{"compound": "Ba₄B₂ON₄", "space_group": "Cmce", "system": "Ba vacancy (V_Ba), 8f (0, 0.19, 0.31), growth conditions giving the lowest defect formation energy", "method": "r²SCAN with HSE06 band edges", "formation energy with Fermi level at valence band top (charge +4) [eV]": 2.01, "formation energy with Fermi level at valence band top (charge +3) [eV]": 2.38, "formation energy with Fermi level at valence band top (charge +1) [eV]": 3.30, "formation energy with Fermi level at valence band top (charge -2) [eV]": 6.22}
{"compound": "CaMg₆Y", "space_group": "P6̄m2", "method": "DFT-PBEsol", "density of states within about 0.4 eV of the Fermi level [states/eV per atom]": 0.713}
{"compound": "BN₂S₂OF₇", "space_group": "P2₁/m", "method": "r²SCAN+rVV10", "hole mass (at 3° from [101]) [m_e]": 11, "hole mass (along b) [m_e]": 14}
{"compound": "Cr₂(CN₂)₃ (chromium(III) carbodiimide)", "space_group": "R3̄c", "system": "temperature: 300 K", "method": "DFT-r2SCAN", "isochoric heat capacity [MJ/(m³ K)]": 2.30}
{"compound": "ScCr₂Te₄", "space_group": "C2/m", "system": "(0 0 1) slab, film thickness 18.4 Å", "method": "DFT-HSE06", "remark": "doubtful: this k-mesh is coarse for a metal", "work function [eV]": 5.0}
{"compound": "Y3Mg3PdCuZn", "space_group": "P-6", "method": "DFT-r2SCAN", "plasma frequency [eV]": 3.69, "rms Fermi velocity [×10⁵ m/s]": 3.88, "resistivity times mean free path [×10⁻¹⁶ Ω m²]": 15.6, "lowest plasma frequency [eV]": 3.13, "highest plasma frequency [eV]": 4.62, "resistivity times mean free path along best axis [×10⁻¹⁶ Ω m²]": 9.43}
{"compound": "Tm5Lu3O12", "space_group": "R-3", "method": "DFT-r2SCAN", "bulk modulus [GPa]": 165}
{"compound": "YNi₄In", "space_group": "F4̄3m", "system": "(1 0 0) slab, top layer Y, then 2 Ni", "method": "DFT-r2SCAN", "work function [eV]": 2.8}
{"compound": "Ca2FeSn2", "space_group": "C2/m", "method": "DFT-r2SCAN", "largest spin moment within a sphere [μB]": 2.97}
{"compound": "BaAg₂Si₂", "space_group": "I4/mmm", "method": "DFT-PBEsol", "volume [Å³/atom]": 21}
{"compound": "Rb₂Np₂PuSe₆", "space_group": "C2/m", "method": "r²SCAN+rVV10", "formation energy [eV/atom]": -1.8}
{"compound": "TaNSe", "space_group": "R3̄m", "system": "temperature: 600 K", "method": "r²SCAN+rVV10", "median free path (heat carriers) [nm]": 30, "median speed (heat carriers) [km/s]": 2.5, "median lifetime (heat carriers) [ps]": 10}
{"compound": "Co₃Ni₈", "space_group": "C2/m", "method": "r²SCAN, harmonic", "top of the phonon spectrum by r2SCAN [cm⁻¹]": 299, "lowest phonon among the waves that double the cell (negative if imaginary) by r2SCAN [cm⁻¹]": 60, "ratio of the lowest phonon gap's upper edge to its lower (1 if there is no gap) by r2SCAN": 1, "harmonic heat capacity per volume at 298 K by r2SCAN [MJ/(m³·K)]": 3.581}
{"compound": "ScMoFe4", "space_group": "F-43m", "method": "DFT-PBEsol", "density of states within about 0.2 eV of the Fermi level [states/eV per atom]": 1.478, "spin polarisation near the Fermi level [%]": -17.34, "shear modulus (Hill average) [GPa]": 81.33, "Young's modulus (Hill average) [GPa]": 200.7, "elastic constant C11 [GPa]": 215.3, "elastic constant C12 [GPa]": 81.10}
{"compound": "SrPt₂As₂", "space_group": "P2₁/c", "method": "DFT-r2SCAN", "states at the Fermi level per eV per atom of its element (Sr 4d)": 0.38, "states at the Fermi level per eV per atom of its element (Pt 5d)": 0.45, "states at the Fermi level per eV per atom of its element (As 4s)": 0.069, "states at the Fermi level per eV per atom of its element (As 4p)": 0.56}
{"compound": "frankdicksonite (barium difluoride)", "system": "S dopant on a F site (S_F)", "method": "r²SCAN with HSE06 band edges", "remark": "further charges may be stable", "zero phonon line (hole capture at charge -1) [eV]": 4.73, "relaxation energy (hole capture at charge -1) [eV]": 1.16, "mean phonon energy (hole capture at charge -1) [meV]": 31, "lower bound on the Huang Rhys factor (hole capture at charge -1)": 37.3, "classical barrier to nonradiative capture (hole capture at charge -1) [eV]": 2.75, "emission peak if radiative (hole capture at charge -1) [eV]": 3.57}
{"compound": "Cs₄RbTlBi₂", "space_group": "P6̄m2", "method": "DFT-HSE06", "calculated band gap [eV]": 0.0}
{"compound": "Ti (titanium)", "space_group": "P6/mmm", "method": "DFT-r2SCAN", "rms displacement along one axis at 0 K (Ti) [Å]": 0.045}
{"compound": "SrRhF₆", "space_group": "P1̄", "system": "(0 1 1̄) slab, top layer F, then F and F", "method": "DFT-r2SCAN", "outer atoms move out from slab middle (F) [Å]": -0.02}
{"compound": "KFeSe₂", "space_group": "C2/c", "method": "r²SCAN+rVV10", "rms displacement at 298 K (Se, a) [Å]": 0.144, "rms displacement at 298 K (Se, b) [Å]": 0.144, "rms displacement at 298 K (Se, c) [Å]": 0.122}
{"compound": "MoTe₄Br", "space_group": "P1̄", "method": "r²SCAN+rVV10", "electrons per atom (filled shells, Br 4p)": 5.5, "band centre from the valence band top (filled shells, Br 4p) [eV]": -2.24}
{"compound": "Ti₄NbCo", "space_group": "C2/m", "method": "DFT-r2SCAN", "resistivity times mean free path along worst axis [×10⁻¹⁶ Ω m²]": 19.0, "spin polarisation of current [%]": -10}
{"compound": "Cs₂AuICl₆", "space_group": "I4/mmm", "method": "r²SCAN+rVV10", "electron density of states mass [m_e]": 1.3, "effective density of conduction states at 300 K [per cm³]": 3.5e+19, "distance to the next conduction band [eV]": 0.00, "hole mass [m_e]": 0.12, "hole density of states mass [m_e]": 0.27, "effective density of valence states at 300 K [per cm³]": 3.4e+18}
{"compound": "VFeCoGa", "space_group": "F4̄3m", "system": "biaxial ε∥ = -1.6%, (001) plane", "method": "PBEsol+SOC", "magnetic moment [μB/atom]": 0.2}
{"compound": "Al₂O₃ (aluminum(III) oxide)", "system": "Cl interstitial migration, θ-phase, 1+ charge state", "method": "RPA+ on r²SCAN's orbitals", "remark": "this method missed its lab check", "migration barrier (along [0 1 0]) [eV]": 0.32}
{"compound": "Ba₄Hf₃Se₁₀", "space_group": "I4/mmm", "method": "evGW@r²SCAN", "calculated band gap [eV]": 1.0}
{"compound": "TaAlB", "space_group": "C2/c", "system": "Ga dopant on a B site (Ga_B), 1-in-10 replacement", "method": "MACE-MPA-0 (machine-learned potential)", "substitution energy [eV]": 2.3}
{"compound": "BaSe₃S₄", "space_group": "P3", "method": "DFT-HSE06", "calculated least direct gap [eV]": 2.19}
{"compound": "CdUTiO₆", "space_group": "P3̄1c", "method": "DFT-r2SCAN", "mean Bader charge (Cd) [e]": 1.43, "mean Bader charge (U) [e]": 2.98, "mean Bader charge (Ti) [e]": 2.31, "mean Bader charge (O) [e]": -1.12}
{"compound": "Ca₂PdCu₂", "space_group": "Immm", "method": "DFT-r2SCAN", "permittivity at 633 nm (ε1)": -6.1, "permittivity at 633 nm (ε2)": 8.5}
{"compound": "K₂CoBr₂F₂", "space_group": "C2/m", "method": "r²SCAN+U", "other spins edge below the valence band top [eV]": 0.11, "other spins edge above the conduction band bottom [eV]": 1.21}
{"compound": "ScAlN₂(100) [wurtzite (11-20)] deposited on AgCu₂PS₄(110)", "method": "r²SCAN+rVV10", "work of separation [J/m²]": 1.14, "shortest distance across [Å]": 1.84, "interface dipole [eV]": -1.59}